Calculated properties

Ir₆MgSc₅ in Immm by DFT (r2SCAN) => interband ε2 at 0.5 eV 50, interband ε2 at 0.75 eV 59, interband ε2 at 1 eV 55, interband ε2 at 1.25 eV 39, interband ε2 at 1.5 eV 25, interband ε2 at 2 eV 13
La2Ir5B2 in R-3m by DFT (r2SCAN) => interband ε2 at 3 eV 18, interband ε2 at 5 eV 9.5
AlAuSc₂C in P4/mmm by DFT (r2SCAN) => interband ε2 at 3 eV 12, interband ε2 at 5 eV 6.0
YbRhGe in Pnma by DFT (r2SCAN) => interband ε2 at 3 eV 11, interband ε2 at 5 eV 7.5
Zn₂Ni₆Ca₃ in Im3̄m by DFT (r2SCAN) => interband ε2 at 3 eV 10, interband ε2 at 5 eV 3.9
Y2Rh2Cu in C2/c by DFT (r2SCAN) => interband ε2 at 3 eV 16, interband ε2 at 5 eV 6.8
Zn₃Ir₂Sr in P6/mmm by DFT (r2SCAN) => interband ε2 at 3 eV 9.5, interband ε2 at 5 eV 7.2
In₄MgSr₅ in P4/mmm by DFT (r2SCAN) => interband ε2 at 3 eV 5.3, interband ε2 at 5 eV 3.7
InSc₃B₄ in Pmmm by DFT (r2SCAN) => interband ε2 at 0.5 eV 31, interband ε2 at 0.75 eV 28, interband ε2 at 1 eV 17, interband ε2 at 1.25 eV 13, interband ε2 at 1.5 eV 16, interband ε2 at 2 eV 14
Sr2PtSn in P21/m by DFT (r2SCAN) => interband ε2 at 3 eV 9.7, interband ε2 at 5 eV 6.2
CuCoHf₄ in P4/mmm by DFT (r2SCAN) => interband ε2 at 0.5 eV 58, interband ε2 at 0.75 eV 45, interband ε2 at 1 eV 35, interband ε2 at 1.25 eV 30, interband ε2 at 1.5 eV 27, interband ε2 at 2 eV 22
Sr4Zn6F19 in I23 by DFT (r2SCAN) => interband ε2 at 0.5 eV 0.18, interband ε2 at 0.75 eV 0.91, interband ε2 at 1 eV 0.46, interband ε2 at 1.25 eV 0.18, interband ε2 at 1.5 eV 0.16, interband ε2 at 2 eV 0.07
V3WMn2 in P4/mmm by DFT (r2SCAN) => interband ε2 at 3 eV 23, interband ε2 at 5 eV 12
MoRh6Ir2 in C2/m by DFT (r2SCAN) => interband ε2 at 3 eV 21, interband ε2 at 5 eV 5.1
Ti₄CuS₈ in R3̄m by DFT (r2SCAN) => interband ε2 at 3 eV 7.0, interband ε2 at 5 eV 7.4
CuPd₆Mg₂ in P4₂/mnm by DFT (r2SCAN) => interband ε2 at 0.5 eV 53, interband ε2 at 0.75 eV 66, interband ε2 at 1 eV 43, interband ε2 at 1.25 eV 32, interband ε2 at 1.5 eV 24, interband ε2 at 2 eV 17
InZr₃B in Pm3̄m by DFT (r2SCAN) => interband ε2 at 3 eV 18, interband ε2 at 5 eV 6.5
Ta4InSiC2 in P-6m2 by DFT (r2SCAN) => interband ε2 at 0.5 eV 43, interband ε2 at 0.75 eV 45, interband ε2 at 1 eV 29, interband ε2 at 1.25 eV 39, interband ε2 at 1.5 eV 25, interband ε2 at 2 eV 20
PtFeMn₂ in I4̄m2 by DFT (r2SCAN) => interband ε2 at 3 eV 21, interband ε2 at 5 eV 7.7
ZrScGe in P4/nmm by DFT (r2SCAN) => interband ε2 at 0.5 eV 35, interband ε2 at 0.75 eV 26, interband ε2 at 1 eV 26, interband ε2 at 1.25 eV 25, interband ε2 at 1.5 eV 22, interband ε2 at 2 eV 20
SnNiAs in P2₁/c by DFT (r2SCAN) => interband ε2 at 3 eV 25, interband ε2 at 5 eV 8.4
SnGaY₂ in Amm2 by DFT (r2SCAN) => interband ε2 at 0.5 eV 27, interband ε2 at 0.75 eV 23, interband ε2 at 1 eV 16, interband ε2 at 1.25 eV 12, interband ε2 at 1.5 eV 13, interband ε2 at 2 eV 13
Pd₃RhCa₂Ge₄ in P4̄m2 by DFT (r2SCAN) => interband ε2 at 3 eV 5.8, interband ε2 at 5 eV 6.7
GaRh₂LaSb in P4/nmm by DFT (r2SCAN) => interband ε2 at 3 eV 9.9, interband ε2 at 5 eV 7.1